Simulation summary

1. Sc2Os5B4 (Pbam): r²SCAN imaginary part of the dielectric constant due to interband transitions at 3 eV 24, imaginary part of the dielectric constant due to interband transitions at 5 eV 15
2. Ba5CmO6 (No. 12): r²SCAN density of states at the Fermi energy 0.18 per eV per atom
3. TiVGe (No. 139), under uniaxial strain of -0.5% in the [100] direction: r2SCAN+SOC density of states N(E) averaged over approximately EF ± 0.2 eV 0.519 states/eV per atom
4. BaTi2O5 (No. 62), barium-site vacancy: r2SCAN with HSE06 band edges (4+/3+) transition level above the valence band 0.20 eV, (4+/3+) transition level below the conduction band 4.34 eV, (3+/2+) triple donor level above the valence band 1.02 eV, (3+/2+) triple donor level below the conduction band 3.52 eV, (2+/+) double donor level above the valence band 1.46 eV, (2+/+) double donor level below the conduction band 3.07 eV